RbCuC2 in P4/mmm; DFT (r2SCAN); magnetic moment per formula unit 0.00 μB